Calculated properties

TlAg2UCl8 [P-1, triclinic] by HSE => magnitude of the largest U magnetic moment within atomic spheres 1.07 Bohr magnetons
KLiCuF6 [C2/m, monoclinic] by HSE => magnitude of the largest Cu magnetic moment within atomic spheres 0.71 Bohr magnetons
La7HgBr12 [R-3, rhombohedral] by HSE => magnitude of the largest La magnetic moment within atomic spheres 0.50 Bohr magnetons
Na2CaMnCl6 [R3, rhombohedral] by HSE => magnitude of the largest Mn magnetic moment within atomic spheres 4.51 Bohr magnetons
PbCo2(HPO4)(PO4)(OH)·H2O [P2_1/m, monoclinic] by HSE => magnitude of the largest Co magnetic moment within atomic spheres 2.64 Bohr magnetons
TlCrH2Cl8 [P-1] by HSE => magnitude of the largest Cr magnetic moment within atomic spheres 2.75 Bohr magnetons
Ca2ZnPtO6 [P21/c] by HSE => magnitude of the largest Pt magnetic moment within atomic spheres 0.64 Bohr magnetons, magnitude of the largest O magnetic moment within atomic spheres 0.19 Bohr magnetons
CeYP2 [R-3m, rhombohedral] by HSE => magnitude of the largest Ce magnetic moment within atomic spheres 0.98 Bohr magnetons
AuGa2Cl8 [C2/m] by HSE => magnitude of the largest Au magnetic moment within atomic spheres 0.47 Bohr magnetons, magnitude of the largest Cl magnetic moment within atomic spheres 0.10 Bohr magnetons
MnVF5 [C2/c] by HSE => magnitude of the largest Mn magnetic moment within atomic spheres 4.21 Bohr magnetons, magnitude of the largest V magnetic moment within atomic spheres 1.54 Bohr magnetons
HfZr2Co2Pd2As4 [Pm, monoclinic] by HSE => magnitude of the largest Co magnetic moment within atomic spheres 1.36 Bohr magnetons, magnitude of the largest Zr magnetic moment within atomic spheres 0.10 Bohr magnetons
In4CrCl7 [C2/m, monoclinic] by HSE => magnitude of the largest Cr magnetic moment within atomic spheres 3.16 Bohr magnetons
CrV2O6 [C2, monoclinic] by HSE => magnitude of the largest Cr magnetic moment within atomic spheres 2.45 Bohr magnetons, magnitude of the largest V magnetic moment within atomic spheres 0.74 Bohr magnetons
Y4NiCr3O12 [P-1, triclinic] by HSE => magnitude of the largest Cr magnetic moment within atomic spheres 2.42 Bohr magnetons, magnitude of the largest Ni magnetic moment within atomic spheres 1.68 Bohr magnetons
Co2FeF8 [Fmm2, orthorhombic] by HSE => magnitude of the largest Fe magnetic moment within atomic spheres 4.06 Bohr magnetons, magnitude of the largest Co magnetic moment within atomic spheres 3.18 Bohr magnetons, magnitude of the largest F magnetic moment within atomic spheres 0.10 Bohr magnetons
K2NaV3F12 [R-3] by HSE => magnitude of the largest V magnetic moment within atomic spheres 1.51 Bohr magnetons
CuMn2O5 [Cc, monoclinic] by HSE => magnitude of the largest Mn magnetic moment within atomic spheres 2.67 Bohr magnetons, magnitude of the largest Cu magnetic moment within atomic spheres 0.75 Bohr magnetons, magnitude of the largest O magnetic moment within atomic spheres 0.13 Bohr magnetons
CuBr2 [C2/m, monoclinic] by HSE => magnitude of the largest Cu magnetic moment within atomic spheres 0.55 Bohr magnetons, magnitude of the largest Br magnetic moment within atomic spheres 0.17 Bohr magnetons
RbRu(NH3)6(ClO4)2Cl2 [R-3, rhombohedral] by HSE => magnitude of the largest Ru magnetic moment within atomic spheres 0.72 Bohr magnetons
AgPtF6 [C2/c] by HSE => magnitude of the largest Ag magnetic moment within atomic spheres 0.63 Bohr magnetons
Ni2(OH)3Cl [R-3m, rhombohedral] by HSE => magnitude of the largest Ni magnetic moment within atomic spheres 1.73 Bohr magnetons
Rb2Ni(H2P2O7)2·2H2O [P-1, triclinic] by HSE => magnitude of the largest Ni magnetic moment within atomic spheres 1.75 Bohr magnetons
NiPtO2 [R-3m] by HSE => magnitude of the largest Ni magnetic moment within atomic spheres 1.41 Bohr magnetons, magnitude of the largest Pt magnetic moment within atomic spheres 0.14 Bohr magnetons
AgAuF5 [C2/c, monoclinic] by HSE => magnitude of the largest Ag magnetic moment within atomic spheres 0.58 Bohr magnetons
Rb2CdMnF6 [Fm-3m, cubic] by HSE => magnitude of the largest Mn magnetic moment within atomic spheres 4.26 Bohr magnetons
RbCuVCl6 [C2, monoclinic] by HSE => magnitude of the largest V magnetic moment within atomic spheres 1.72 Bohr magnetons, magnitude of the largest Cu magnetic moment within atomic spheres 0.67 Bohr magnetons
Sr3MnTa2O9 [P-3m1, trigonal] by HSE => magnitude of the largest Mn magnetic moment within atomic spheres 4.17 Bohr magnetons
TlTiF4 [C2/c, monoclinic] by HSE => magnitude of the largest Ti magnetic moment within atomic spheres 0.70 Bohr magnetons
TlAg2CrF8 [P2/m, monoclinic] by HSE => magnitude of the largest Cr magnetic moment within atomic spheres 2.40 Bohr magnetons
AgFe2Br8 [C2/m] by HSE => magnitude of the largest Fe magnetic moment within atomic spheres 3.87 Bohr magnetons, magnitude of the largest Ag magnetic moment within atomic spheres 0.27 Bohr magnetons, magnitude of the largest Br magnetic moment within atomic spheres 0.16 Bohr magnetons
Mn6O5F7 [P1] by HSE => magnitude of the largest Mn magnetic moment within atomic spheres 4.11 Bohr magnetons
CaFe2O2(PO4)2 [Fddd, orthorhombic] by HSE => magnitude of the largest Fe magnetic moment within atomic spheres 3.69 Bohr magnetons, magnitude of the largest O magnetic moment within atomic spheres 0.28 Bohr magnetons